1. GaAlAs2 [No. 156]: MACE-MPA-0 (machine-learned potential) unit-cell volume 94.54 Å³, number of formula units Z 1, volume per atom 23.63 Å³
2. Ti3In [No. 123]: DFT-r2SCAN unit cell volume (Z = 1) 72.56 Å³
3. In4B4As3Sb5 [No. 25]: DFT-PBEsol unit cell volume 373.9 Å³, number of atoms in the cell 16
4. In8Al4P6SbAs5 [No. 8]: DFT-PBEsol cell volume 1220 Å³, number of atoms in the cell 48